DFT results

According to r2SCAN with spin–orbit coupling, AlBaIO6 in P312, trigonal has an energy separation of the spin-split valence bands of 28 meV and a spin-orbit-induced spin splitting in the conduction band of 0.00 meV. At the DFT-r2SCAN level, HgInGa4Se8 in P-42m (+1% biaxial strain in the (001) plane) shows an a of 5.684 Å, a c-axis lattice parameter of 11.65 Å, a mass density of 5.410 g/cm^3, a mean distance to the closest neighbouring atom of 2.494 Å, a shortest Se–neighbor distance in the first coordination shell of 2.452 Å and a first-shell Se bond distance (max.) of 2.679 Å. At the r2SCAN+rVV10 level, P4/nmm LaOBr(001) on Fm-3m CoSi2(110) (remark: this method missed its lab check) shows a zero-frequency relative permittivity of the film's bulk crystal in the out-of-plane direction of 11.1 and a bulk electronic dielectric constant of the film material normal to the interface of 4.27. According to DFT-r2SCAN, NbRhSr4O8 in Cmmm, orthorhombic has a Fröhlich α (electrons) of 1.80, a polaron binding energy for electrons of 108 meV, a hole polaron coupling constant (Froehlich alpha) of 3.70, a hole polaron binding energy of 227 meV and a ⟨ħω_LO⟩ of 57 meV. At the r2SCAN+rVV10 level, La6Sb2Te3Se in C2/m, monoclinic shows a D(EF) of 0.46 per eV per atom. At the GLLB-SC level, AlB2N3 in P-4m2, tetragonal (at p = 1.5 GPa) shows a calculated Eg^dir of 5.299 eV. According to DFT-r2SCAN, SnIn3 in P4/mmm, tetragonal has a number of electrons in occupied 5p states per Sn atom of 2.3 and a normalized first moment of the occupied Sn 5p projected density of states about EF of -3.04 eV. At the DFT-r2SCAN level, YCo2Ge2 in I4/mmm shows a plasma frequency of 3.47 eV, an RMS Fermi velocity of 3.88 ×10⁵ m/s, a product of electrical resistivity ρ and carrier mean free path λ of 16.7 ×10⁻¹⁶ Ω m², a lowest plasma frequency ωp of 3.12 eV, a maximum plasma energy ħω_p of 4.08 eV and a resistivity–mean free path product along the best axis of 12.8 ×10⁻¹⁶ Ω m². According to DFT-r2SCAN, Zn2Ru2LaC in P4/mmm, tetragonal has a ρλ product along the least favorable axis of 25.9 ×10⁻¹⁶ Ω m². According to r2SCAN and r2SCAN+rVV10, rhombohedral CsGeBr3 (remark: signs depend on the cell's orientation) has a Pockels coefficient r51 of -32.1 pm/V, a Pockels coefficient r33 of -21.2 pm/V, a Pockels coefficient r22 of 19.6 pm/V and a Pockels coefficient r13 of -16.5 pm/V. According to DFT-r2SCAN, Sn5Ca3 in Cmcm, orthorhombic has a D(EF) of 0.36 per eV per atom. At the r2SCAN+U level, CrAlF6 in Fm-3m, cubic shows an n-type DOS effective mass of 2.7 m_0, an electron effective density of states (Nc) at room temperature of 1.1e+20 per cm³, an energy offset of the next same-spin conduction band of 0.23 eV, a valence-band hole effective mass of 4.2 m_0, a hole density-of-states effective mass of 6.2 m_0 and a Nv at room temperature of 3.9e+20 per cm³.